Task: estimate the HSE06 + SOC result for electrons in Td-WTe2.
Answer: Seebeck coefficient at 900 K and a carrier concentration of 1e+18 cm⁻³ -41 uV/K, Seebeck coefficient at 900 K and a carrier concentration of 1e+19 cm⁻³ -44 uV/K, Seebeck coefficient at 900 K and a carrier concentration of 1e+20 cm⁻³ -74 uV/K and Seebeck coefficient at 900 K and a carrier concentration of 1e+21 cm⁻³ -68 uV/K

Task: estimate the r2SCAN + SOC result for holes in Mo3CsSe3 in #176 (remark: The undoped crystal's own electrons and holes change the coefficient by 10 μV/K or more up to 10²⁰ per cm³ at 300 K, up to 10²⁰ at 600 K and up to 10²⁰ at 900 K, and the second set's often at heavier doping and lower temperature too. Those values, of which some even have their sign reversed, hang on the gap, and on giving electrons and holes the same relaxation time. r2SCAN usually makes a gap too narrow. HSE06 gives these bands a gap of 0.02 eV).
Answer: Seebeck coefficient at 900 K and a carrier concentration of 1e+18 cm⁻³ -7 uV/K, Seebeck coefficient at 900 K and a carrier concentration of 1e+19 cm⁻³ -7 uV/K and Seebeck coefficient at 900 K and a carrier concentration of 1e+20 cm⁻³ -9 uV/K

Q: What does r2SCAN + SOC give for holes in Sb2Te2Se in #160 (remark: The undoped crystal's own electrons and holes change the coefficient by 10 μV/K or more up to 10¹⁸ per cm³ at 300 K, up to 10¹⁹ at 600 K and up to 10²⁰ at 900 K, and the second set's often at heavier doping and lower temperature too. Those values hang on the gap, and on giving electrons and holes the same relaxation time. r2SCAN usually makes a gap too narrow. HSE06 gives these bands a gap of 0.28 eV)?
A: The Seebeck coefficient at 900 K and a carrier concentration of 1e+18 cm⁻³ is 19 uV/K, the Seebeck coefficient at 900 K and a carrier concentration of 1e+19 cm⁻³ is 92 uV/K, the Seebeck coefficient at 900 K and a carrier concentration of 1e+20 cm⁻³ is 238 uV/K and the Seebeck coefficient at 900 K and a carrier concentration of 1e+21 cm⁻³ is 110 uV/K.

Task: estimate the r2SCAN + SOC result for electrons in Ga2MgTe4 in #82.
Answer: Seebeck coefficient at 900 K and a carrier concentration of 1e+18 cm⁻³ -656 uV/K, Seebeck coefficient at 900 K and a carrier concentration of 1e+19 cm⁻³ -459 uV/K, Seebeck coefficient at 900 K and a carrier concentration of 1e+20 cm⁻³ -272 uV/K and Seebeck coefficient at 900 K and a carrier concentration of 1e+21 cm⁻³ -128 uV/K

Task: estimate the HSE06 + SOC result for holes in BaI2 in #189.
Answer: Seebeck coefficient at 900 K and a carrier concentration of 1e+18 cm⁻³ 724 uV/K, Seebeck coefficient at 900 K and a carrier concentration of 1e+19 cm⁻³ 526 uV/K, Seebeck coefficient at 900 K and a carrier concentration of 1e+20 cm⁻³ 328 uV/K and Seebeck coefficient at 900 K and a carrier concentration of 1e+21 cm⁻³ 137 uV/K

Task: estimate the HSE06 + SOC result for holes in ordered Mg0.5Cd0.5S in #156.
Answer: Seebeck coefficient at 900 K and a carrier concentration of 1e+18 cm⁻³ 740 uV/K, Seebeck coefficient at 900 K and a carrier concentration of 1e+19 cm⁻³ 542 uV/K, Seebeck coefficient at 900 K and a carrier concentration of 1e+20 cm⁻³ 345 uV/K and Seebeck coefficient at 900 K and a carrier concentration of 1e+21 cm⁻³ 161 uV/K

Q: What does r2SCAN + SOC give for electrons in GaInZnSe2S2 in #1?
A: The Seebeck coefficient at 900 K and a carrier concentration of 1e+18 cm⁻³ is -439 uV/K, the Seebeck coefficient at 900 K and a carrier concentration of 1e+19 cm⁻³ is -247 uV/K and the Seebeck coefficient at 900 K and a carrier concentration of 1e+20 cm⁻³ is -98 uV/K.

Task: estimate the r2SCAN + SOC result for holes in UNa2Te2O10 in #12 (remark: The holes are so heavy that they may hop rather than move in bands, which the calculation assumes).
Answer: Seebeck coefficient at 900 K and a carrier concentration of 1e+18 cm⁻³ 845 uV/K, Seebeck coefficient at 900 K and a carrier concentration of 1e+19 cm⁻³ 646 uV/K, Seebeck coefficient at 900 K and a carrier concentration of 1e+20 cm⁻³ 448 uV/K and Seebeck coefficient at 900 K and a carrier concentration of 1e+21 cm⁻³ 250 uV/K

Task: estimate the HSE06 + SOC result for electrons in Al2BiS4 in #126.
Answer: Seebeck coefficient at 900 K and a carrier concentration of 1e+18 cm⁻³ -699 uV/K, Seebeck coefficient at 900 K and a carrier concentration of 1e+19 cm⁻³ -501 uV/K, Seebeck coefficient at 900 K and a carrier concentration of 1e+20 cm⁻³ -301 uV/K and Seebeck coefficient at 900 K and a carrier concentration of 1e+21 cm⁻³ -93 uV/K

Task: estimate the r2SCAN + SOC result for electrons in In3Y2LaTe6 in #12 (remark: The undoped crystal's own electrons and holes change the coefficient by 10 μV/K or more up to 10¹⁸ per cm³ at 300 K, up to 10²⁰ at 600 K and up to 10²⁰ at 900 K, and the second set's often at heavier doping and lower temperature too. Those values, of which some even have their sign reversed, hang on the gap, and on giving electrons and holes the same relaxation time. r2SCAN usually makes a gap too narrow. HSE06 gives these bands a gap of 0.28 eV).
Answer: Seebeck coefficient at 900 K and a carrier concentration of 1e+18 cm⁻³ 47 uV/K, Seebeck coefficient at 900 K and a carrier concentration of 1e+19 cm⁻³ 8 uV/K, Seebeck coefficient at 900 K and a carrier concentration of 1e+20 cm⁻³ -229 uV/K and Seebeck coefficient at 900 K and a carrier concentration of 1e+21 cm⁻³ -133 uV/K

Task: estimate the r2SCAN + SOC result for holes in ZrTiO4 in P2/c.
Answer: Seebeck coefficient at 900 K and a carrier concentration of 1e+18 cm⁻³ 866 uV/K, Seebeck coefficient at 900 K and a carrier concentration of 1e+19 cm⁻³ 668 uV/K, Seebeck coefficient at 900 K and a carrier concentration of 1e+20 cm⁻³ 470 uV/K and Seebeck coefficient at 900 K and a carrier concentration of 1e+21 cm⁻³ 279 uV/K

Task: estimate the r2SCAN + SOC result for holes in IrScSi in #62 (remark: The undoped crystal's own electrons and holes change the coefficient by 10 μV/K or more up to 10²¹ per cm³ at 300 K, up to 10²¹ at 600 K and up to 10²¹ at 900 K, and the second set's often at heavier doping and lower temperature too. Those values, of which some even have their sign reversed, hang on the overlap, and on giving electrons and holes the same relaxation time. HSE06 gives these bands no gap).
Answer: Seebeck coefficient at 900 K and a carrier concentration of 1e+18 cm⁻³ -11 uV/K, Seebeck coefficient at 900 K and a carrier concentration of 1e+19 cm⁻³ -11 uV/K, Seebeck coefficient at 900 K and a carrier concentration of 1e+20 cm⁻³ -10 uV/K and Seebeck coefficient at 900 K and a carrier concentration of 1e+21 cm⁻³ 0 uV/K

Q: What does HSE06 + SOC give for holes in Na4TeO5 in #2 (remark: The holes are so heavy that they may hop rather than move in bands, which the calculation assumes)?
A: The Seebeck coefficient at 900 K and a carrier concentration of 1e+18 cm⁻³ is 881 uV/K, the Seebeck coefficient at 900 K and a carrier concentration of 1e+19 cm⁻³ is 683 uV/K, the Seebeck coefficient at 900 K and a carrier concentration of 1e+20 cm⁻³ is 484 uV/K and the Seebeck coefficient at 900 K and a carrier concentration of 1e+21 cm⁻³ is 285 uV/K.

Task: estimate the HSE06 + SOC result for holes in ordered CuIn0.5Al0.5Te2 in #82.
Answer: Seebeck coefficient at 900 K and a carrier concentration of 1e+18 cm⁻³ 613 uV/K, Seebeck coefficient at 900 K and a carrier concentration of 1e+19 cm⁻³ 416 uV/K, Seebeck coefficient at 900 K and a carrier concentration of 1e+20 cm⁻³ 229 uV/K and Seebeck coefficient at 900 K and a carrier concentration of 1e+21 cm⁻³ 92 uV/K

Q: What does r2SCAN + SOC give for holes in KH2PO4 in #2 (remark: The holes are so heavy that they may hop rather than move in bands, which the calculation assumes)?
A: The Seebeck coefficient at 900 K and a carrier concentration of 1e+18 cm⁻³ is 809 uV/K, the Seebeck coefficient at 900 K and a carrier concentration of 1e+19 cm⁻³ is 610 uV/K, the Seebeck coefficient at 900 K and a carrier concentration of 1e+20 cm⁻³ is 412 uV/K and the Seebeck coefficient at 900 K and a carrier concentration of 1e+21 cm⁻³ is 211 uV/K.

Q: What does r2SCAN + SOC give for holes in MgCaBaP2 in #36 (remark: The undoped crystal's own electrons and holes change the coefficient by 10 μV/K or more up to 10¹⁸ per cm³ at 900 K, and the second set's often at heavier doping and lower temperature too. Those values hang on the gap, and on giving electrons and holes the same relaxation time. r2SCAN usually makes a gap too narrow. HSE06 gives these bands a gap of 1.38 eV)?
A: The Seebeck coefficient at 900 K and a carrier concentration of 1e+18 cm⁻³ is 609 uV/K, the Seebeck coefficient at 900 K and a carrier concentration of 1e+19 cm⁻³ is 430 uV/K, the Seebeck coefficient at 900 K and a carrier concentration of 1e+20 cm⁻³ is 243 uV/K and the Seebeck coefficient at 900 K and a carrier concentration of 1e+21 cm⁻³ is 100 uV/K.

Q: What does r2SCAN + SOC give for holes in MgCaP2Se6 in #146?
A: The Seebeck coefficient at 900 K and a carrier concentration of 1e+18 cm⁻³ is 784 uV/K, the Seebeck coefficient at 900 K and a carrier concentration of 1e+19 cm⁻³ is 586 uV/K, the Seebeck coefficient at 900 K and a carrier concentration of 1e+20 cm⁻³ is 388 uV/K and the Seebeck coefficient at 900 K and a carrier concentration of 1e+21 cm⁻³ is 197 uV/K.

Q: What does r2SCAN + SOC give for holes in Ba5Sb2OSe in #123 (remark: The undoped crystal's own electrons and holes change the coefficient by 10 μV/K or more up to 10¹⁸ per cm³ at 900 K, and the second set's often at heavier doping and lower temperature too. Those values hang on the gap, and on giving electrons and holes the same relaxation time. r2SCAN usually makes a gap too narrow)?
A: The Seebeck coefficient at 900 K and a carrier concentration of 1e+18 cm⁻³ is 367 uV/K, the Seebeck coefficient at 900 K and a carrier concentration of 1e+19 cm⁻³ is 331 uV/K, the Seebeck coefficient at 900 K and a carrier concentration of 1e+20 cm⁻³ is 158 uV/K and the Seebeck coefficient at 900 K and a carrier concentration of 1e+21 cm⁻³ is 73 uV/K.

Q: What does HSE06 + SOC give for electrons in CaSb4Te7 in #164?
A: The Seebeck coefficient at 900 K and a carrier concentration of 1e+19 cm⁻³ is -115 uV/K and the Seebeck coefficient at 900 K and a carrier concentration of 1e+20 cm⁻³ is -88 uV/K.

Q: What does HSE06 + SOC give for holes in NbSr3NaO6 in #167?
A: The Seebeck coefficient at 900 K and a carrier concentration of 1e+18 cm⁻³ is 853 uV/K, the Seebeck coefficient at 900 K and a carrier concentration of 1e+19 cm⁻³ is 655 uV/K, the Seebeck coefficient at 900 K and a carrier concentration of 1e+20 cm⁻³ is 457 uV/K and the Seebeck coefficient at 900 K and a carrier concentration of 1e+21 cm⁻³ is 260 uV/K.

Task: estimate the r2SCAN + SOC result for holes in Al4As2O9 in #55.
Answer: Seebeck coefficient at 900 K and a carrier concentration of 1e+18 cm⁻³ 829 uV/K, Seebeck coefficient at 900 K and a carrier concentration of 1e+19 cm⁻³ 631 uV/K, Seebeck coefficient at 900 K and a carrier concentration of 1e+20 cm⁻³ 432 uV/K and Seebeck coefficient at 900 K and a carrier concentration of 1e+21 cm⁻³ 232 uV/K

Q: What does r2SCAN + SOC give for holes in Ti3O3N2 in #8?
A: The Seebeck coefficient at 900 K and a carrier concentration of 1e+18 cm⁻³ is 835 uV/K, the Seebeck coefficient at 900 K and a carrier concentration of 1e+19 cm⁻³ is 637 uV/K, the Seebeck coefficient at 900 K and a carrier concentration of 1e+20 cm⁻³ is 440 uV/K and the Seebeck coefficient at 900 K and a carrier concentration of 1e+21 cm⁻³ is 249 uV/K.

Task: estimate the r2SCAN + SOC result for electrons in ordered Ba0.5Sr0.25Ca0.25Te in #10.
Answer: Seebeck coefficient at 900 K and a carrier concentration of 1e+18 cm⁻³ -633 uV/K, Seebeck coefficient at 900 K and a carrier concentration of 1e+19 cm⁻³ -435 uV/K, Seebeck coefficient at 900 K and a carrier concentration of 1e+20 cm⁻³ -243 uV/K and Seebeck coefficient at 900 K and a carrier concentration of 1e+21 cm⁻³ -88 uV/K

Q: What does HSE06 + SOC give for electrons in SiAsTe3 in #148?
A: The Seebeck coefficient at 900 K and a carrier concentration of 1e+18 cm⁻³ is -522 uV/K, the Seebeck coefficient at 900 K and a carrier concentration of 1e+19 cm⁻³ is -409 uV/K, the Seebeck coefficient at 900 K and a carrier concentration of 1e+20 cm⁻³ is -236 uV/K and the Seebeck coefficient at 900 K and a carrier concentration of 1e+21 cm⁻³ is -94 uV/K.

Q: What does r2SCAN + SOC give for electrons in GaBaGeH in #156 (remark: The undoped crystal's own electrons and holes change the coefficient by 10 μV/K or more up to 10¹⁸ per cm³ at 900 K, and the second set's often at heavier doping and lower temperature too. Those values hang on the gap, and on giving electrons and holes the same relaxation time. r2SCAN usually makes a gap too narrow. HSE06 gives these bands a gap of 0.81 eV)?
A: The Seebeck coefficient at 900 K and a carrier concentration of 1e+18 cm⁻³ is -352 uV/K, the Seebeck coefficient at 900 K and a carrier concentration of 1e+19 cm⁻³ is -337 uV/K and the Seebeck coefficient at 900 K and a carrier concentration of 1e+20 cm⁻³ is -209 uV/K.

Task: estimate the r2SCAN + SOC result for electrons in Cd3Te2Se in #9.
Answer: Seebeck coefficient at 900 K and a carrier concentration of 1e+18 cm⁻³ -341 uV/K and Seebeck coefficient at 900 K and a carrier concentration of 1e+19 cm⁻³ -165 uV/K

Q: What does HSE06 + SOC give for holes in InSbSe3 in #36?
A: The Seebeck coefficient at 900 K and a carrier concentration of 1e+18 cm⁻³ is 109 uV/K, the Seebeck coefficient at 900 K and a carrier concentration of 1e+19 cm⁻³ is 418 uV/K, the Seebeck coefficient at 900 K and a carrier concentration of 1e+20 cm⁻³ is 260 uV/K and the Seebeck coefficient at 900 K and a carrier concentration of 1e+21 cm⁻³ is 97 uV/K.

Task: estimate the r2SCAN + SOC result for electrons in PdS2O8 in #12 (remark: The undoped crystal's own electrons and holes change the coefficient by 10 μV/K or more up to 10¹⁸ per cm³ at 900 K, and the second set's often at heavier doping and lower temperature too. Those values hang on the gap, and on giving electrons and holes the same relaxation time. r2SCAN usually makes a gap too narrow. HSE06 gives these bands a gap of 2.83 eV).
Answer: Seebeck coefficient at 900 K and a carrier concentration of 1e+18 cm⁻³ -780 uV/K, Seebeck coefficient at 900 K and a carrier concentration of 1e+19 cm⁻³ -596 uV/K, Seebeck coefficient at 900 K and a carrier concentration of 1e+20 cm⁻³ -398 uV/K and Seebeck coefficient at 900 K and a carrier concentration of 1e+21 cm⁻³ -203 uV/K

Q: What does r2SCAN + SOC give for holes in Be2TeSe in P-4m2?
A: The Seebeck coefficient at 900 K and a carrier concentration of 1e+18 cm⁻³ is 602 uV/K, the Seebeck coefficient at 900 K and a carrier concentration of 1e+19 cm⁻³ is 407 uV/K, the Seebeck coefficient at 900 K and a carrier concentration of 1e+20 cm⁻³ is 231 uV/K and the Seebeck coefficient at 900 K and a carrier concentration of 1e+21 cm⁻³ is 103 uV/K.

Q: What does r2SCAN + SOC give for electrons in Bi6Ti3TeO18 in P1?
A: The Seebeck coefficient at 900 K and a carrier concentration of 1e+18 cm⁻³ is -684 uV/K, the Seebeck coefficient at 900 K and a carrier concentration of 1e+19 cm⁻³ is -486 uV/K, the Seebeck coefficient at 900 K and a carrier concentration of 1e+20 cm⁻³ is -289 uV/K and the Seebeck coefficient at 900 K and a carrier concentration of 1e+21 cm⁻³ is -102 uV/K.

Task: estimate the HSE06 + SOC result for electrons in Ir2ZnSe4 in #227.
Answer: Seebeck coefficient at 900 K and a carrier concentration of 1e+18 cm⁻³ -687 uV/K, Seebeck coefficient at 900 K and a carrier concentration of 1e+19 cm⁻³ -489 uV/K, Seebeck coefficient at 900 K and a carrier concentration of 1e+20 cm⁻³ -297 uV/K and Seebeck coefficient at 900 K and a carrier concentration of 1e+21 cm⁻³ -141 uV/K

Task: estimate the HSE06 + SOC result for holes in wurtzite InN in #186.
Answer: Seebeck coefficient at 900 K and a carrier concentration of 1e+18 cm⁻³ -95 uV/K, Seebeck coefficient at 900 K and a carrier concentration of 1e+19 cm⁻³ 519 uV/K, Seebeck coefficient at 900 K and a carrier concentration of 1e+20 cm⁻³ 360 uV/K and Seebeck coefficient at 900 K and a carrier concentration of 1e+21 cm⁻³ 175 uV/K